According to r2SCAN+rVV10, rhombohedral NaSr2InBr6 (sodium strontium indium bromide) [R3, rhombohedral] has a volume of 35.6 A^3/atom.
According to PET-MAD-S 1.6 (machine-learned potential), monoclinic InAl3Si2S2 [C2, monoclinic] has a volume of 22.8 A^3/atom.
At the r2SCAN+rVV10 level, cubic Pu3Sb (plutonium antimonide) [Pm-3m, cubic] shows a volume of 26.5 A^3/atom.
At the r2SCAN level, Sc3IrSi3 [C2/m] shows a volume of 17.4 A^3/atom.